DFT results

According to PET-MAD-S 1.6 (machine-learned potential), rhombohedral Mg3Rh4Zr (R-3m, #166) has a volume of the unit cell (hexagonal axes) of 368.9 Å³ and a number of formula units Z of 3.

At the DFT (PBEsol) level, CrIrPtBe (P4mm) shows a unit cell volume of 48.24 Å³ and a number of atoms in the cell of 4.

At the r2SCAN meta-GGA level, tetragonal Co3Fe2Sn (P4/nmm, #129) shows a cell volume of 152.4 Å³ and a number of atoms in the cell of 12.

According to MS-B86bl, cubic Ba2FeO6Zr (Fm-3m, #225) (remark: doubtful) has a unit cell volume of 528.9 Å³ and a number of formula units Z of 4.

At the r2SCAN meta-GGA level, cubic Co (Fm-3m, #225) shows a unit cell volume (4 atoms) of 43.37 Å³.

According to r2SCAN meta-GGA, CaMg9Si10As20 (C2) has a unit cell volume (Z = 2) of 1894 Å³ and a volume per atom of 23.67 Å³.

According to PET-OMAD-S (machine-learned potential), ZrMoSi2 (Pmmm) has a volume of the conventional unit cell (4 atoms) of 62.68 Å³ and a volume per atom of 15.67 Å³.

According to DFT (PBEsol), C54 TiSi2 (Fddd) has a volume of the unit cell of 332.3 Å³, a number of atoms in the cell of 24 and a volume per atom of 13.85 Å³.

According to PET-MAD-S 1.6 (machine-learned potential), orthorhombic AgAuBa2In (Imm2, #44) has a unit cell volume of 311.3 Å³ and a number of atoms in the cell of 10.

According to r2SCAN meta-GGA, Ti3CdB5 (P-3m1) has a cell volume (18 atoms) of 186.1 Å³.

At the r2SCAN meta-GGA level, orthorhombic CaPb3Sn (Cmmm, #65) shows a volume of the conventional unit cell (Z = 4) of 589.0 Å³.

At the PET-OMAD-S (machine-learned potential) level, triclinic CdHg4S4Se (P1, #1) shows a cell volume of 258.5 Å³, a number of formula units Z of 1 and a volume per atom of 25.85 Å³.

At the r2SCAN meta-GGA level, trigonal Ag3Ga6Zn (P-3m1, #164) shows a conventional cell volume of 169.3 Å³, a number of formula units Z of 1 and a volume per atom of 16.93 Å³.

According to r2SCAN meta-GGA, tetragonal Na4Se4Sn (P-42_1c, #114) has a unit-cell volume (18 atoms) of 486.5 Å³.

At the PET-OMAD-S (machine-learned potential) level, Y3AlN (Pm-3m) shows a volume of the conventional unit cell of 105.7 Å³, a number of formula units Z of 1 and a volume per atom of 21.15 Å³.

At the DFT (PBEsol) level, tetragonal CoCr (P4/mmm, #123) shows a unit cell volume of 21.02 Å³ and a number of formula units Z of 1.